Calculated properties

VASP (PBE, rigid bands) run on F|Si2|H at +2.1% strain with 25×10¹² holes per cm² finished: bandgap Stark shift = 21 meV